monoclinic Mg$_3$TaO$_5$ (space group P2/c) by r²SCAN → total spin moment 0.00 μB/formula unit
monoclinic PtRuTe$_4$ (space group P2$_1$/c) by r²SCAN+rVV10 → net moment 0.00 μB/formula unit
ThSiS4 (space group I41/a) by GGA-PBEsol → net moment per formula unit 0.00 μB
hexagonal Th$_2$PtAs$_2$ (space group P6$_3$/mmc) by rev-vdW-DF2 → net moment per formula unit 0.00 μB
Li2MnBr4 (space group Cmmm) by r²SCAN+U → total spin moment 0.00 μB/formula unit
monoclinic Ca$_2$LaNbN$_4$ (space group Cm) by r²SCAN → total magnetic moment 0.00 μB per formula unit
orthorhombic LuY$_2$H$_4$ (space group Immm) by r²SCAN → magnetic moment per formula unit 0.00 μB
BaAu2SnSe4 (space group Pban) by r²SCAN → total magnetic moment 0.00 μB per formula unit
infinite-layer CaFeO$_2$ (space group P4/mmm) by revPBE (remark: other calculations of this phase find no net moment) → total spin moment per formula unit 2.89 μB
rhombohedral VMnO$_3$ (space group R32) by LDA (remark: another spin order may be lower) → total moment μ$_{tot}$ 5.72 μB per formula unit
orthorhombic Zr$_2$In$_2$Si$_3$Te (space group Pmmn) by r²SCAN+rVV10 → total moment μ$_{tot}$ 0.00 μB per formula unit
hexagonal Mn3Ge (space group P63/mmc) by r²SCAN → total moment μ$_{tot}$ 2.6 μB per formula unit